Simulation summary

r2SCAN gives Tl2PtS2 (Pbam) a m_e* of 0.43 m₀.
rVV10 predicts that GdC₂ (I4/mmm) has a formation energy of -0.27 eV atom⁻¹. When it is measured, the formation enthalpy is -101.2 kJ/mol (298 K, solid-state galvanic cell).
r2SCAN+rVV10 predicts that PbGe₃Br₈ (R3̄m) has an effective mass of conduction electrons within the a–b plane of 0.31 m₀ and an electron effective mass along c of 1.9 m₀.
r2SCAN gives Ir₂SrB₂ (Fddd) an average QTAIM charge of Sr of 1.43 e, an average QTAIM charge of Ir of -0.79 e and an average QTAIM charge of B of 0.07 e.
r2SCANh predicts that Ag₈Ge₄TeSe₄S₇ (P1) has a V/N of 24.1 Å^3/atom.
r2SCAN+U and HSE06 predicts that TaNbV2O6 (R3) has an elastic stiffness constant C15 of -11.3 GPa.
r2SCAN predicts that Zn₃Rh₂Sr₄ (C2/m) (remark: metallic, and in good metals electrons carry most of the heat) has a K/μ of 1.96, a P-wave velocity V_P of 3.32 km s⁻¹, a shear wave velocity of 1.83 km s⁻¹, an average speed of sound of 2.04 km s⁻¹, a Debye characteristic temperature of 203 K and a minimum lattice thermal conductivity of 0.43 W/mK.
r2SCAN+rVV10 gives PrLaCs₂Se₄ (P2/m) a formation energy of -2.06 eV atom⁻¹.
r2SCAN gives the (001) surface of YRu2RhB2 (Cmmm) (ending in half a plane of YB2 over Ru2Rh) a surface energy per unit area of 2.59 J/m^2.
HSE06 + SOC gives electrons in the conduction band of SbN₂F₅ (Immm) a Seebeck coefficient S at T = 600 K and doping concentration 1e+18 cm⁻³ of -626 μV/K, a Seebeck coefficient S at T = 600 K and doping concentration 1e+19 cm⁻³ of -428 μV/K, a Seebeck coefficient S at T = 600 K and doping concentration 1e+20 cm⁻³ of -237 μV/K and a Seebeck coefficient S at T = 600 K and doping concentration 1e+21 cm⁻³ of -88 μV/K.
LDA gives Pd₃CoGe₂ (P6̄2m) (compare: mixture) a V_0 (LDA) of 13.57 Å^3/atom, a formation energy in the local density approximation of -0.435 eV atom⁻¹ and a maximum local magnetic moment (LDA) of 0.00 μB.
PBEsol gives AgRbCs₂F₄ (Immm) a V/N of 22.5 Å^3/atom.
r2SCAN+U gives Na₂NiV₂O₄F₆·2H₂O (P2₁/c) a bulk modulus B of 50 GPa.
HSE06+D3(BJ) predicts that C₄H₁₀N₂S₄ (P2₁/c) (under +4.5% shear between [010] and [001]) has a calculated band gap of 1.30 eV.
MACE-MPA-0 (machine-learned potential) gives BiInRb₂I₆ (R3) a softest optical mode frequency at q = 0 (negative if unstable) of 20.37 cm-1.
HSE06 gives Tl2MnF5 (P4/mmm) a maximum absolute site-projected moment within Mn spheres of 3.29 μB.